DFT results

crystal	symmetry	theory	remark	result
FeNb15O11	P4/mmm	DFT (r2SCAN)	-	energy above competing phases 71 meV/atom; states at Fermi level 0.44 per eV per atom
Ti$_5$Cu$_8$Ga$_3$	Pm$\bar{3}$m	DFT (r2SCAN)	-	energy above competing phases 66 meV/atom; states at Fermi level 0.48 per eV per atom
Ga$_8$Bi$_3$Sb$_5$	P$\bar{4}$	r²SCAN+rVV10	-	energy above competing phases 6 meV/atom; states at Fermi level 0.00 per eV per atom
Be$_{15}$Al$_4$O$_{21}$	P31m	hybrid DFT (HSE06)	-	energy above competing phases 50 meV/atom
HgP	R-3m	DFT (r2SCAN)	with spin-orbit coupling	energy above competing phases 67 meV/atom
Ca$_3$Mg$_2$Al$_4$Si$_4$P$_2$	C2/m	DFT (r2SCAN)	-	energy above competing phases 22 meV/atom; cohesive energy 3.90 eV/atom
BaMgIr	P4/nmm	r²SCAN+rVV10	with spin-orbit coupling	energy above competing phases 77 meV/atom
BiHg$_3$SeS$_3$Br	P6$_3$mc	r²SCAN+rVV10	-	energy above competing phases 45 meV/atom
LuNiO$_2$	C2/m	r²SCAN+U	-	energy above competing phases 313 meV/atom
Ba2MgAg3Bi4	P-4m2	r²SCAN+rVV10	with spin-orbit coupling	energy above competing phases 43 meV/atom
LaAu$_3$	P6$_3$/mmc	DFT (r2SCAN)	with spin-orbit coupling	energy above competing phases 53 meV/atom
MgInAlSiS6	P31	DFT (r2SCAN)	-	energy above competing phases 34 meV/atom